Simulation summary

| Crystal | Space group | Theory | Remark | Highest Γ-point phonon frequency [cm⁻¹] |
|---|---|---|---|---|
| monoclinic LaO₂ | C2/m | HSE06 | without LO-TO splitting | 944 |